1. Na3IrB (P4/nmm): r2SCAN, from the optical spectrum intraband plasma frequency 4.64 eV
2. ZnMn(SeO4)2 (I-4m2): HSE06 max abs(m) in Mn atomic spheres 4.34 Bohr magnetons
3. BiIn2AlS6 (C2/c): r2SCAN+rVV10 me* at 5° from c 0.38 m_0, electron mass parallel to the b-axis 0.40 m_0, mn* at 5° to the bc-plane normal 2.0 m_0
4. Pd(SeO3)2 (P21/c): r²SCAN E_hull 0.0 meV per atom, E_coh 3.60 eV/atom, theoretical density 4.61 g cm⁻³
5. ZnBeTe2 (I-42d): r2SCAN+rVV10 (remark: without LO-TO splitting) highest phonon wavenumber at q = 0 (without LO–TO splitting) 473 cm^-1
6. PbIn2F4 (I4/mmm): r2SCAN+rVV10 χ (monolayer) 2.58 eV, single-layer thickness (outermost atoms, center to center) 5.85 angstrom, layer strain upon isolation from the bulk -0.5 %, basal spacing of the crystal 7.85 angstrom, minimum interatomic separation between neighbouring layers 3.54 angstrom
7. SrPb4Se4S (Immm), -3% (100) biaxial strain, out-of-plane dimension fixed: PBEsol strain energy 22.02 meV per atom, average in-plane stress (tensile positive) -4.414 GPa
8. Nb12NiIn3 (Pmmm): r²SCAN N(EF) 1.10 per eV per atom
9. A-site-ordered spinel LiFeCr4O8, calculated at 300 K: r2SCAN+U lattice thermal conductivity 42 W/m·K, isotope-pure lattice thermal conductivity (LTC) 42 W/m·K, κ_lat (grain size 100 nm) 16 W/m·K, phononic thermal diffusivity 14 mm²/s, constant-volume volumetric heat capacity ρc_v 2.91 MJ/(m³ K), heat-capacity-weighted relative anharmonic linewidth (% of phonon frequency) 0.39
10. Ni5GeAs (P4/mmm): r²SCAN smallest principal value of the phonon-limited resistivity tensor at 300 K 22.31 μΩ-cm
11. BaSrYSbO6 (P222): HSE06 computed energy band gap 5.6 eV
12. TaWN2 (Pc): optB88-vdW density of states N(E) averaged over approximately EF ± 0.4 eV 0.371 states/eV per atom
13. Ba2AgCu (R3m), (11-20) in-plane biaxial strain of -3%: MACE-MPA-0 (machine-learned potential) frequency of the lowest Γ-point optical mode (negative values denote imaginary frequencies) 50.79 cm^-1
14. CaTeO3 (P21/c): r²SCAN me* along a 1.2 m_0, electron mass parallel to the b-axis 1.8 m_0
15. TaPo2Cl6 (P-1): r2SCAN+rVV10 avg. Bader charge (Ta) 2.60 e, avg. Bader charge (Po) 0.43 e, avg. Bader charge (Cl) -0.58 e
16. La3Si2C2 (I4/mmm), (100) surface, 5.7 Å film: r²SCAN computed energy band gap 0.0 eV
17. In0.8125Al0.1875P/InAs0.375P0.625 on InP(001): HSE06 with spin–orbit coupling conduction-band offset (InAs0.375P0.625 minus In0.8125Al0.1875P) -0.428 eV, valence-band offset (In0.8125Al0.1875P minus InAs0.375P0.625) -0.292 eV, computed band gap Eg of In0.8125Al0.1875P 1.68 eV, computed band gap Eg of InAs0.375P0.625 0.956 eV
18. BaAl2O4 (Ama2): r²SCAN heat capacity per unit mass at constant volume and 298 K 0.483 J/g·K
19. Sr16V12O39 (P1): r2SCAN+U average Bader volume of Sr 15.7 Å3, average Bader volume of V 7.0 Å3, average Bader volume of O 12.8 Å3
20. NiFeSe2 (P-4m2): r2SCAN+rVV10 magnetization M 0.0 μB/atom
21. Zr6Fe16Si7 (I4/mmm): r²SCAN theoretical density 6.88 g cm⁻³
22. BaEr2Si3O10 (P21/m): r²SCAN elastic modulus c44 32.5 GPa, elastic modulus c55 58.3 GPa, elastic modulus c66 58.9 GPa, elastic modulus c15 -13.6 GPa, elastic modulus c25 10.5 GPa, elastic modulus c35 -27.4 GPa
23. YPd4In8 (I4/mmm): r²SCAN ratio of absorption cross-section to particle volume for a small sphere suspended in water at wavelengths of 400 to 700 nm 15 μm²/μm³, ratio of absorption cross-section to particle volume for a small sphere suspended in water at wavelengths of 700 to 1350 nm 4.4 μm²/μm³
24. CaCoN (P42/mmc), (100) surface, ending in Ca2N over Co2N, from the bulk band edges: r²SCAN VBM depth below vacuum 3.0 eV
25. Sr2MnSnO6 (I4/m), (001) in-plane biaxial strain of -1.2%: r2SCAN+rVV10 magnetization M 0.3 μB/atom
26. ordered CsI0.25Br0.75 (Cmmm): r2SCAN+rVV10 mh* along c 1.8 m_0, hole effective mass along a 8.6 m_0, mh* (∥ b) 36 m_0
27. α-MgCl2: r2SCAN+rVV10 average Bader volume of Mg 5.4 Å3, average Bader volume of Cl 30.4 Å3
28. BaSi6N8 (Imm2): r²SCAN piezoelectric stress coefficient e33 maximized over crystal orientation 0.65 C/m², maximum longitudinal piezoelectric strain constant 1.9 pC/N, max. shear d coefficient 4.0 pC/N, unsigned hydrostatic piezo coefficient dh 2.1 pC/N, largest longitudinal piezoelectric voltage constant 20.6 mV m/N, highest thickness coupling coefficient k_t² 1.1 %
29. Rb3Y(BO3)2 (P-3m1): r2SCAN+rVV10 bulk modulus K 56 GPa
30. Y3Ge2Si (Cmcm), (010) surface: r²SCAN (remark: on (010)) activation barrier Ea for dissociative adsorption of N2(g) calculated with the r2SCAN functional 0.00 eV
31. GdYO2 (P63/mmc), Br interstitial defect: r²SCAN (remark: with one O atom pushed out of its site) partial atomic volume of a single added Br atom 27.7 Å3
32. BaMnAgP (P4/nmm): r²SCAN Re(ε) at 633 nm 2.5, Im(ε) at 633 nm 7.4